Computed values

## MoW₃S₄Te₂Se₂ [Pm]
MACE-MPA-0+D3(BJ) (machine-learned potential) results
volume of the unit cell (12 atoms): 240.4 Å³